DFT results

Formula & Space group & Method & Remark & Result \\
\hline
Pd5Ta & C2/m & PET-OMAD-S (machine-learned potential) & - & cell volume V (12 atoms) 177.6 Å³; volume per atom 14.80 Å³ \\
AgGaSO & C2 & SevenNet-0 (machine-learned potential) & doubtful: a label or description may not fit the structure that was computed & cell volume V 283.8 Å³; number of atoms in the cell 16 \\
LiMnO4V & Cmcm & MACE-MPA-0 (machine-learned potential) & not the ground state & cell volume V (Z = 4) 336.2 Å³; volume per atom 12.01 Å³ \\
InSe2 & C2/m & HSE06+D3 & - & cell volume V (12 atoms) 298.6 Å³ \\
BaTaO3 & Pm-3m & SevenNet-0 (machine-learned potential) & - & cell volume V (Z = 1) 70.89 Å³ \\
CdS3SeZn3 & R3m & Stillinger-Weber (force field) & - & cell volume V (hexagonal axes) 523.2 Å³; number of formula units Z 3 \\
CsF6Na2Sc & I4/m & PET-MAD-S 1.6+D3(BJ) (machine-learned potential) & - & cell volume V 362.7 Å³; number of formula units Z 2 \\
CaO3Pd & R-3 & DFT (PBEsol) & - & cell volume V (hexagonal axes) 372.1 Å³; number of formula units Z 6 \\
AgCaPaS4 & Imma & r2SCAN+rVV10 & - & cell volume V (28 atoms) 707.3 Å³ \\
MgH2 & Fm-3m & DFT (r2SCAN) & - & cell volume V 105.6 Å³; number of atoms in the cell 12 \\
Ag2MgSr3 & P4/mmm & DFT (r2SCAN) & - & cell volume V 191.7 Å³; number of atoms in the cell 6; volume per atom 31.94 Å³ \\
BiClCuSb & P3m1 & PET-MAD-S 1.6+D3(BJ) (machine-learned potential) & - & cell volume V 116.9 Å³; number of atoms in the cell 4 \\
wurtzite GaP & - & PET-OMat-S+D3(BJ) (machine-learned potential) & - & cell volume V (4 atoms) 80.80 Å³ \\
Ba3C3IrN3 & P63/m & DFT (r2SCAN) & - & cell volume V (Z = 2) 431.0 Å³; volume per atom 21.55 Å³ \\
Au6CaSr2 & P6/mmm & DFT (r2SCAN) & - & cell volume V (Z = 1) 220.7 Å³; volume per atom 24.52 Å³ \\
CoLa2TeZn & P4/mmm & r2SCAN+rVV10 & - & cell volume V (5 atoms) 125.1 Å³; volume per atom 25.02 Å³ \\
Ti4PdPt3Sn2Si2 & Cmm2 & DFT (PBEsol) & - & cell volume V 430.6 Å³; number of formula units Z 2 \\
Fe7Ge & Fm-3m & SevenNet-l3i5 (machine-learned potential) & - & cell volume V (32 atoms) 387.6 Å³ \\
Al7P4As3 & R3m & DFT-LDA & - & cell volume V (hexagonal axes) 880.7 Å³; number of formula units Z 3; volume per atom 20.97 Å³ \\
MoCoB & Pnma & DFT (PBEsol) & - & cell volume V (Z = 4) 119.5 Å³ \\
Ag4CoCuW2 & P4/mmm & SevenNet-0 (machine-learned potential) & - & cell volume V (Z = 1) 125.2 Å³ \\
BaO & P63/mmc & rigid-ion Morse (force field) & - & cell volume V 103.5 Å³; number of atoms in the cell 4 \\
CHf & P63/mmc & rev-vdW-DF2 & - & cell volume V (4 atoms) 51.80 Å³ \\
BeTe2Zn & R3m & DFT (PBEsol) & - & cell volume V (hexagonal axes) 299.8 Å³; number of formula units Z 3; volume per atom 24.98 Å³ \\